Computed values

When cubic Zn4TeCl6 [#216] is calculated with r2SCAN+rVV10, the unit-cell volume (44 atoms) is 1397 Å³.
When hexagonal Y-Pd-In compound Y3PdIn5 [#189] is calculated with r2SCAN+SOC, the cell volume V is 215.9 Å³ and the number of atoms in the cell is 9.